SrHfSb$_{2}$O$_{8}$ (space group P$\bar{3}$) (constrained to the SrHfP$_{2}$O$_{8}$ lattice) was studied in HSE06, where its onset of strong absorption (10 per μm) equals 4.914 eV, its reflectance at 589 nm equals 11.14 %, its refractive index at 589 nm equals 2.002, its extinction coefficient at 589 nm equals 0.000, its refractive index at 193 nm equals 2.151 and its extinction coefficient at 193 nm equals 0.729.
Ba$_{3}$SiS$_{2}$O$_{3}$ (space group R3m) was studied in r2SCAN, where its onset of strong absorption (10 per μm) equals 3.840 eV, its reflectance at 589 nm equals 12.18 %, its refractive index at 589 nm equals 2.072, its extinction coefficient at 589 nm equals 0.000, its refractive index at 193 nm equals 2.438 and its extinction coefficient at 193 nm equals 0.693.
BaLaAgSe$_{3}$ (space group P2$_{1}$/m) was studied in r2SCAN, where its onset of strong absorption (10 per μm) equals 2.888 eV, its reflectance at 589 nm equals 22.82 %, its refractive index at 589 nm equals 2.829, its extinction coefficient at 589 nm equals 0.034, its refractive index at 193 nm equals 2.100 and its extinction coefficient at 193 nm equals 1.699.
Within TASK, K$_{6}$OSe$_{2}$ (space group P$\bar{3}$m1) (+4.5% shear, axes [1$\bar{1}$00] and [0001]) is found to have an onset of strong absorption (10 per μm) of 5.460 eV, a reflectance at 589 nm of 6.350 %, a refractive index at 589 nm of 1.674, an extinction coefficient at 589 nm of 0.000, a refractive index at 193 nm of 2.340 and an extinction coefficient at 193 nm of 0.349.